Simulation summary

* Cu6SiGe (Pmm2), -3% uniaxial strain along [100]: DFT (r2SCAN) distance from silicon to the furthest atom in its first coordination sphere 2.663 Å, mean strain normal to the load axis 1.132 %
* ordered Sn2.5Si0.5C2 (Cm), at 4 gigapascals: DFT (r2SCAN) distance from silicon to the furthest atom in its first coordination sphere 3.472 Å, ΔV/V -4.508 %